First-principles data

Task: estimate the r²SCAN+rVV10 result for R-3m RbTmS2(10-14) on Cmc21 Mg2PN3(100).
Answer: work of separation 0.783 J/m^2, shortest distance across the interface 2.37 Å and interface dipole (ID) 0.309 eV

Task: estimate the r2SCAN result for Ca$_7$Ag$_3$N$_2$ in #65.
Answer: elastic tensor component C$_{44}$ 13.1 GPa, elastic tensor component C$_{55}$ 20.8 GPa and elastic tensor component C$_{66}$ 25.2 GPa

Q: What does r2SCAN give for chromite (FeCr$_2$O$_4$)?
A: The aggregate shear modulus is 64.8 GPa, the isotropic Young's modulus is 175 GPa, the effective isotropic Poisson ratio is 0.351, the elastic stiffness constant C$_{11}$ is 257 GPa, the elastic stiffness constant C$_{12}$ is 164 GPa and the elastic stiffness constant C$_{13}$ is 164 GPa.
In experiments on it, the shear modulus is 104.9 GPa (chromite, spinel, single crystal, 298 K), the C11 is 322.5 GPa (chromite, single crystal, 298 K) and the C12 is 144 GPa (chromite, spinel, single crystal, 298 K).

Q: What does r²SCAN+U give for Cu2MnTi3(PO4)6 in P1?
A: The Mn local moment is 3.34 μB.

Q: What does PBE+D3 give for Li2GeO3 in Cmc21?
A: The static dielectric constant is 6.7.
Measurements on it find a static permittivity of 9.5.

Q: What does r²SCAN with HSE06 band edges give for Y vacancy in Ba2YTaO6 in I4/m (in the growth that favours it most) (remark: further charges may be stable)?
A: The ΔH$_f$ (E$_F$ = E$_{VBM}$ + E$_g$/2) is 0.38 eV.

Q: What does r2SCAN give for Ru$_3$Ir$_5$ in #65?
A: The maximum ρλ over the transport axes is 4.47 ×10⁻¹⁶ Ω m².

Task: estimate the r2SCAN result for Pd$_5$SnSi in #123.
Answer: (1/ρ)(dρ/dT) at room temperature 0.35 % per K, ρ(77 K) 2.4 μΩ-cm, lowest 8 nm nanowire resistivity among the three axes at room temperature 47 μΩ-cm, current-weighted average electron MFP ⟨ℓ⟩ at room temperature 24 nm, transport relaxation time τ$_{tr}$ (Drude model, 300 K) 31 fs and Wiedemann–Franz estimate of κ$_e$ at room temperature 58 W m-1 K-1

Q: What does r²SCAN+rVV10 give for Ag$_3$SnTe$_4$ in #121?
A: The bulk modulus K is 47 GPa.

Task: estimate the r2SCAN result for SrLaSi$_4$N$_7$ in #186 (remark: has imaginary modes; without LO-TO splitting).
Answer: highest Γ-point phonon frequency 1074 cm-1

Task: estimate the r²SCAN+rVV10 result for C$_3$H$_{18}$N$_3$Na$_3$O$_9$S$_3$ in #148.
Answer: hole effective mass along [001] 16 m0

Q: What does r²SCAN+rVV10 give for Rb$_2$ZnPH in #11?
A: The hole effective mass along the b axis is 0.75 m0, the hole effective mass along [001] is 7.9 m0 and the hole effective mass perpendicular to the bc plane is 23 m0.

Task: estimate the r²SCAN with HSE06 band edges result for Mg at the Al position in ScAlN$_2$ in #26 (under the most favorable growth conditions for the defect).
Answer: formation energy E$_f$ of the defect with charge +2 for a Fermi level at the top of the valence band 0.87 eV and formation energy E$_f$ of the defect with charge -1 for a Fermi level at the top of the valence band 2.26 eV

Q: What does r2SCAN give for Au$_6$In in #123?
A: The electronic density of states N(E$_F$) with SO coupling is 0.32 per eV per atom.

Task: estimate the r2SCAN result for Sc$_3$CoIr$_2$ in #65.
Answer: ⟨V$_{Bader}$⟩(Sc) 9.8 Å³, ⟨V$_{Bader}$⟩(Co) 18.7 Å³ and ⟨V$_{Bader}$⟩(Ir) 24.6 Å³

Task: estimate the r²SCAN+U result for Rb3Np2O5F2 in Cmmm.
Answer: E$_{hull}$ 53 meV/atom and calculated density 6.41 g/cc

Q: What does revPBE give for eitelite Na$_2$Mg(CO$_3$)$_2$?
A: The formation energy from the elements is -1.76 eV per atom.

Task: estimate the r2SCAN result for Sc$_4$Cr$_2$Al$_3$C$_3$ in #15.
Answer: principal component of the electric field gradient at the chromium site 3.76 ×10²¹ V/m², asymmetry parameter of the electric field gradient at Cr 0.96, magnitude of the Cr quadrupole coupling constant 13.6 MHz and highest ν$_{NQR}$(Cr) 7.79 MHz

Q: What does r2SCAN give for BaHfCuAs$_3$ in #63?
A: The electronic density of states N(E$_F$) with SO coupling is 0.17 per eV per atom.

Task: estimate the r²SCAN+rVV10 result for BiNbO$_4$(010) on a Na$_3$P(0001) substrate.
Answer: work of separation 1.36 J/m^2, shortest distance across the interface 2.18 Å and interface dipole (ID) 0.81 eV

Q: What does r2SCAN give for Sc2Mg2Hf in I4/mmm?
A: The calculated density is 4.56 g/cc, the energy relative to competing phases is 1 meV/atom, the cohesive energy (E$_{coh}$) is 3.61 eV per atom and the density of states at the Fermi energy is 0.73 per eV per atom.

Q: What does PBEsol give for Mg$_5$S$_3$Se$_2$ in #119 (remark: doubtful)?
A: The orientationally averaged effective hole mass (harmonic average) is 1.154 m0.

Q: What does r2SCAN give for AgAlSi$_2$O$_6$ in #15?
A: The modulus of rigidity is 21.2 GPa, the elastic modulus is 56.3 GPa, the Poisson's ratio (μ) is 0.33, the calculated density is 3.65 g/cc, the bulk modulus B is 39.5 GPa and the Ranganathan–Ostoja-Starzewski anisotropy index is 8.7.

Task: estimate the r²SCAN+rVV10 result for Pb2NbO2(SeO3)2Cl in P21.
Answer: formation energy from the elements -1.61 eV per atom